Computed values

- MgZn4O5 (Cmc21), (170) surface: r2SCAN surface energy 1.22 J/m2
- Sc5SbS4 (No. 71), (105) slab: r2SCAN surface energy 0.51 J/m2
- Li4ZnN2 (R-3m), (11-20) surface, 3.6 Å film: PET-OMAD-S+D3(BJ) (machine-learned potential) surface energy 1.19 J/m2
- TmCuPb (P63mc), (10-12) surface, another cut: PBEsol surface energy 1.23 J/m2
- ZrPtSi2 (No. 63), (001) slab, 9.8 Å film: HISS (remark: doubtful: it includes the strain energy of another functional's geometry) surface energy 1.76 J/m2
- TiMnCo (No. 74), (013) slab: r2SCAN surface energy 2.35 J/m2
- TiNbAsSe (No. 26), (010) slab: PBEsol surface energy 1.44 J/m2
- Mn4Co (No. 166), (10-14) slab: r2SCAN surface energy 1.88 J/m2